DFT results

Compound, Symmetry, System, Functional, Remark, Result
3R-AgInO2(01-15) surface, -, -, r2SCAN+rVV10, -, E_surf 1.19 J/m²
calcite-type ScBO3(10-14) surface, -, terminated by O over ScBO, DFT (r2SCAN), -, "shift of the outer O atoms toward the vacuum, relative to the slab midplane -0.06 Å"
Ru7B3, P63mc, -, DFT (r2SCAN), -, ρ (I ∥ a) at room temperature 160 μΩ·cm; ρ (I ∥ c) at room temperature 110 μΩ·cm
corundum (Al2O3), -, Ge(Al)-La(Al) complex, hybrid DFT (HSE06), some electrons of Ge_Al–La_Al(-3) may be the host's own; shallow levels aren't counted, q_min (most negative stable charge) -3 e
Fr2NaMoF6, Fm-3m, -, r2SCAN+U, -, closest Mo–F contact distance 2.08 Å; closest Na–F contact distance 2.41 Å; closest Fr–F contact distance 3.18 Å
K3V5O14, P31m, -, DFT (r2SCAN), -, vibrational free energy at 50 K 69 meV atom⁻¹; vibrational free energy at 100 K 66 meV atom⁻¹; vibrational free energy at 200 K 53 meV atom⁻¹; vibrational free energy at 298 K 33 meV atom⁻¹; vibrational free energy at 600 K -64 meV atom⁻¹; vibrational free energy at 1000 K -247 meV atom⁻¹
Sc4PtZn3, Pmmm, -, DFT (r2SCAN), -, average Sc Bader charge 1.51 e; average Pt Bader charge -2.20 e; average Zn Bader charge -1.28 e
HgMoCl6, P-1, -, r2SCAN+U+rVV10, -, average volume per atom 25.7 Å3/atom
Y3ScS6, P21/m, temperature: 600 K, DFT (r2SCAN), -, phonon frequency below which 50% of the heat is carried 53 cm-1; phonon frequency below which 90% of the heat is carried 141 cm-1
Mn2RuAl5, Imm2, -, PET-OMat-S (machine-learned potential), -, B_0 132 GPa
YI3, R-3, -, r2SCAN+rVV10, -, gravimetric heat capacity at constant volume (298 K) 0.208 J/(g K)
Fe2Zn3, I4/mmm, -, r2SCAN+SOC, -, spin magnetisation 0.94 T
Nb5Pd, Cmmm, -, r2SCAN+D3(BJ), -, average volume per atom 17.1 Å3/atom
SrMg2Sb2, P-3m1, -, "diffusion Monte Carlo on cohesion (with LDA's fixed nodes, against r2SCAN)", -, DMC correction to E_coh -0.09 eV atom⁻¹
Sc2Rh4ZnAl, P4/mmm, -, DFT (r2SCAN), -, number of 3p electrons per aluminum atom in filled states 2.2; mean energy of the filled aluminum 3p states measured from the Fermi level -3.32 eV
BaCu(SeO3)2, P21/c, -, DFT (r2SCAN), -, m_h* (∥ b) 5.2 m0; effective mass of holes at 14° to the ab-plane normal 8.3 m0; m_h at 14° to [100] 21 m0
SrRhGa2, R-3m, -, DFT (r2SCAN), -, density of states at the Fermi level 0.49 per eV per atom
Pb3Si2B6O16, P-1, -, hybrid DFT (HSE06), -, calculated E_g (direct) 5.29 eV; calculated electronic band gap E_g with SOC included 4.79 eV; calculated SOC-corrected minimum direct gap 4.79 eV
LaTiNbO6, C2, holes, r2SCAN+SOC, -, thermopower at 600 K for a doping level of 1e+18 cm⁻³ 802 μV/K; thermopower at 600 K for a doping level of 1e+19 cm⁻³ 604 μV/K; thermopower at 600 K for a doping level of 1e+20 cm⁻³ 406 μV/K; thermopower at 600 K for a doping level of 1e+21 cm⁻³ 215 μV/K
rutile SnO2, P42/mnm, vacancy of Sn next to interstitial H, DFT (r2SCAN), the host may rearrange around v_Sn–H_i(0); v_Sn–H_i can rearrange into a lower defect, (0/2-) defect level above the top of the valence band 0.91 eV
Rb6PuI8, R-3, -, r2SCAN+U, -, spin splitting between the valence band edges 3.14 eV; CBM offset between the two spin channels 0.11 eV
BaSbO2F, Cmcm, -, DFT (r2SCAN), -, ΔE(VB1–VB2) 0.87 eV
Sr2MnCrO6, Fm-3m, -, DFT (r2SCAN), -, site-averaged Mn spin moment (incl. induced contributions) 2.85 Bohr magnetons; site-averaged Cr spin moment (incl. induced contributions) 1.86 Bohr magnetons
CaAgTe2, C2/m, -, DFT (r2SCAN), -, calculated band gap 0.52 eV